First-principles data

With PBEsol+DMFT, we obtain for B2 NbRu (space group Pm-3m, cubic) a largest screened d-shell local moment in the paramagnetic phase of 0.246 μB, a max. d-shell μ_inst of 1.730 μB and a quasiparticle mass enhancement of 1.238. Calculations on Mn7Pt (space group P-6m2, hexagonal) with PBEsol+DMFT yield a largest screened d-shell local moment in the paramagnetic phase of 0.702 μB, a max. d-shell μ_inst of 2.204 μB and a quasiparticle mass enhancement of 1.602. With PBEsol+DMFT, we obtain for Co3Ge2Zn2 (space group R-3m, rhombohedral) a largest screened d-shell local moment in the paramagnetic phase of 0.223 μB, a max. d-shell μ_inst of 1.381 μB and a quasiparticle mass enhancement of 1.373. Calculations on Pb3Rh5 (space group Cmmm, orthorhombic) with PBEsol+DMFT yield a largest screened d-shell local moment in the paramagnetic phase of 0.154 μB, a max. d-shell μ_inst of 1.205 μB and a quasiparticle mass enhancement of 1.238.